DFT results

Calculations on Ni2C in P63/mmc with PBEsol+DMFT yield a Sommerfeld constant of 1.986 mJ/(mol K²).
With DFT-r2SCAN, we obtain for Sc2IrPt in P4/mmm a ΔE_hull of 13 meV atom⁻¹, a cohesive energy of the solid of 6.42 eV atom⁻¹, a DOS at the Fermi level of 0.41 per eV per atom, a γ_bare of 3.88 mJ/(mol K²), a volumetric mass density of 11.56 g/cm^3 and an E_form (SOC) of -1.185 eV atom⁻¹.
With DFT-r2SCAN, we obtain for Zr(PO4)F in C2/c a constant-volume heat capacity at 50 K of 19.6 J/(mol K), a constant-volume heat capacity at 100 K of 51.1 J/(mol K), a constant-volume heat capacity at 200 K of 94.5 J/(mol K), a constant-volume heat capacity at 298 K of 119.0 J/(mol K), a constant-volume heat capacity at 600 K of 153.3 J/(mol K) and a constant-volume heat capacity at 1000 K of 165.9 J/(mol K).
Calculations on alpha-Sr2VO4 in I4/mmm (+0.8% biaxial strain in the (100) plane) with PBEsol+DMFT yield a Sommerfeld constant of 33.852 mJ/(mol K²).
Calculations on RhAsO4 in Cmmm with DFT-r2SCAN yield a ΔE_hull of 36 meV atom⁻¹, a cohesive energy of the solid of 4.36 eV atom⁻¹, a DOS at the Fermi level of 0.08 per eV per atom, a γ_bare of 1.08 mJ/(mol K²) and a volumetric mass density of 6.75 g/cm^3.
Calculations on Sr4Re6O19 in I23 with a learned potential, quasi-harmonic to first order, at constant pressure, without any electrons' part, on a structure that the potential relaxed and DFT didn't yield a MLIP-predicted specific heat at constant pressure at 300 K of 560 J/(mol K).
With r2SCAN, harmonic, at constant volume, we obtain for L21 GdPd2In a constant-volume heat capacity at 298 K (r2SCAN, harmonic approximation) of 98.0 J/(mol K).
Calculations on NiAuAl2 in R3m with PBEsol+DMFT yield a Sommerfeld constant of 5.960 mJ/(mol K²).